Computed values

Ca1 In2 Ni4 Y2 [C2/m, monoclinic] / r²SCAN / plasma frequency ωp 3.40 eV / √⟨v_F²⟩ 3.73 ×10⁵ m/s / product of resistivity and mean free path 17.5 ×10⁻¹⁶ Ω m² / lowest free-carrier plasma energy 2.64 eV / largest principal plasma frequency 4.28 eV / product of resistivity and electron mean free path along the most favourable axis 12.0 ×10⁻¹⁶ Ω m²
La2 N4 W1 [Fddd, orthorhombic] / r²SCAN / EFG tensor eigenvalue Vzz for La -24.9 ×10²¹ V/m² / asymmetry parameter η of the La EFG tensor 0.50 / magnitude of the La quadrupole coupling constant 124 MHz / highest-frequency La NQR line 25.9 MHz / EFG tensor eigenvalue Vzz for W -26.7 ×10²¹ V/m² / asymmetry parameter η of the W EFG tensor 0.78
Pt2 Sc1 Sn1 [P6₃/mmc, hexagonal] / r²SCAN / C11 257 GPa / C12 141 GPa / C13 106 GPa / C33 219 GPa / C44 41.4 GPa
Ag1 Au1 Ba2 Sb2 [Pc, monoclinic], -0.5% uniaxial strain along [100] / r²SCAN / atomic volume 31.6 Å³ per atom
LaScO3/K0.5Na0.5TaO3 on LaScO3(001) / a dielectric-dependent hybrid + SOC (remark: this method failed a lab check: barrier for electrons) / conduction band offset of K₀.₅Na₀.₅TaO₃ with respect to LaScO₃ -2.407 eV
Ni1 Pd2 Zn3 Zr3 [P6̄2m, hexagonal] / r²SCAN / first-neighbor distance r(Ni–Zn) 2.48 Å / first-neighbor distance r(Pd–Zn) 2.68 Å / first-neighbor distance r(Zr–Ni) 2.77 Å
Al1 In3 N1 Sb3 [Amm2, orthorhombic], +1.5% shear strain between [010] and [001] / PET-OMAD-S (machine-learned potential) / lowest zone-center optical phonon frequency (negative if imaginary) 23.47 cm^-1
C₁₇H₁₇N₃O₃ [P1̄, triclinic] / r2SCAN+rVV10 / electron mass 6° off the c-axis 2.1 m₀ / mn* at 23° to the bc-plane normal 6.2 m₀ / effective mass of electrons at an angle of 19° to [11̄0] 8.1 m₀
Ga2 Sb2 Zr5 [Cmce, orthorhombic] / r²SCAN / DOS(EF) (with SOC) 0.70 per eV per atom
Cu1 Mn1 Ni14 [P4/mmm, tetragonal] / r²SCAN / number of 3d electrons per manganese atom in filled states 5.7 / EF-referenced center of mass of the occupied Mn 3d partial DOS -2.69 eV / number of 3d electrons per nickel atom in filled states 8.8 / EF-referenced center of mass of the occupied Ni 3d partial DOS -2.30 eV / number of 3d electrons per copper atom in filled states 9.7 / EF-referenced center of mass of the occupied Cu 3d partial DOS -3.04 eV
P2 Pt1 Si3 [P1, triclinic] / r²SCAN / G-modulus 91.3 GPa / Young modulus 223 GPa / Poisson's coefficient ν 0.22 / crystal density 5.51 g/cm3 / hydrostatic bulk modulus 133 GPa / A^U 0.77
Ag4 Ba3 In7 [C2/m, monoclinic] / r²SCAN / number of 5p electrons per barium atom in filled states 6.0 / EF-referenced center of mass of the occupied Ba 5p partial DOS -13.85 eV / number of 4d electrons per silver atom in filled states 9.8 / EF-referenced center of mass of the occupied Ag 4d partial DOS -5.04 eV / number of 5s electrons per indium atom in filled states 1.4 / EF-referenced center of mass of the occupied In 5s partial DOS -5.30 eV
paracelsian (barium aluminosilicate) / r²SCAN / mean on-site interatomic force constant (IFC) for Ba 88 N/m / mean on-site interatomic force constant (IFC) for Al 476 N/m / mean on-site interatomic force constant (IFC) for Si 769 N/m / mean on-site interatomic force constant (IFC) for O 341 N/m
C2 Dy1 K1 O6 [C2/c, monoclinic] / r²SCAN / Fröhlich coupling constant α for electrons 4.82 / electron polaron binding energy Ep 263 meV / polaron-renormalized electron effective mass 4.8 m₀ / dimensionless Fröhlich hole–phonon coupling constant 8.38 / effective longitudinal optical phonon frequency 52 meV
RbAgSe3 [C2/c] / r2SCAN+rVV10 / effective mass of electrons 0.33 m₀
Ag1 Cu1 F2 Se2 Sr2 [P4̄m2, tetragonal] / r²SCAN / atomic volume 19.2 Å³ per atom
ordered Ga₀.₅Al₀.₅N [P3m1, trigonal] / HSE06@PBE / computed lowest direct bandgap 4.218 eV
In2 O1 Y6 [Fm3̄m, cubic] / PBEsol / magnetic moment 0.00 Bohr magnetons per atom
Al2 Ga1 Pt4 Y1 [R3̄m, rhombohedral] / r²SCAN / DOS at the Fermi level 0.20 per eV per atom
t-lanthanum vanadate, N_O, in the growth that favours it most / r2SCAN with HSE06 band edges / defect formation energy E^f for a mid-gap Fermi level 2.87 eV
Ca1 Cs1 H4 Rb1 [I4mm, tetragonal], +3% shear strain between [100] and [001] / PET-OMAD-S (machine-learned potential) / E_strained − E_unstrained 0.449 meV per atom / shear stress 0.275 GPa
TiRu/4H-SiC(0001) interface / r2SCAN with HSE06 band edges (remark: this method failed its lab check) / ΦBn 1.44 eV / ΦBp 1.69 eV
amorphous 50Na₂O-50B₂O₃ (mol%) / r2SCAN+rVV10 (remark: a learned potential made the glass) / longitudinal acoustic velocity 4.76 km s⁻¹ / transverse speed of sound 2.40 km s⁻¹
Ga1 Pt6 Zn3 [P2₁/m, monoclinic] / r²SCAN / DOS at the Fermi level 0.35 per eV per atom
amorphous Si₀.₉₄Ca₀.₀₆O₀.₇₃₉N₀.₈₀₁ / r2SCAN+rVV10 (remark: a learned potential made the glass) / average BEC of Ca 2.41 e / average BEC of N -2.23 e / average BEC of O -1.89 e / average BEC of Si 3.24 e
Ge1 La1 Zn3 [Cmcm, orthorhombic] / r²SCAN / maximum ρλ over the transport axes 20.2 ×10⁻¹⁶ Ω m²
Ti3Pd4Cu2 [C2/c] / r²SCAN / plasma frequency ωp 2.05 eV / √⟨v_F²⟩ 2.07 ×10⁵ m/s / product of resistivity and mean free path 28.1 ×10⁻¹⁶ Ω m² / lowest free-carrier plasma energy 1.50 eV / largest principal plasma frequency 2.31 eV / product of resistivity and electron mean free path along the most favourable axis 22.0 ×10⁻¹⁶ Ω m²
Ag2 Sc1 Zn2 [Cm, monoclinic] / r²SCAN / mean Bader atomic volume of scandium 11.5 Å3 / mean Bader atomic volume of silver 20.0 Å3 / mean Bader atomic volume of zinc 15.9 Å3
Tl2IBr [P4/mmm] / r2SCAN+rVV10 shifted to the HSE06 gap / n∞ 2.30 / high-frequency dielectric constant ε∞ 5.30 / real part of the complex refractive index at 589 nm 2.47 / Δn(λ → ∞) 0.008 / birefringence Δn at 589 nm 0.012 / absorption threshold for vertical transitions at α = 1 μm⁻¹ 2.81 eV [expt.: Tl2IBr (phase not stated): refractive index = 2.567 (at 589 nm)]
F-43m YPtSb(110) on F-43m SiGe(110) / r2SCAN+rVV10 with HSE06 band edges / valence band offset of YPtSb with respect to SiGe 0.30 eV / conduction band offset of YPtSb with respect to SiGe -0.07 eV
Cr1 O3 Ti1 [P1̄, triclinic] / r2SCAN+U / G-modulus 96 GPa / Young modulus 250 GPa
Be2 Ge1 N4 Si1 [I4̄, tetragonal], V_Si / the study of a defect in DD-RSH-CAM (with r2SCAN's lattice and size correction) / EC − ED (DD-RSH-CAM) 2.83 eV / defect acceptor level above the VBM (DD-RSH-CAM) 2.80 eV / DD-RSH-CAM depth of the defect's deepest level from the nearer band edge 2.76 eV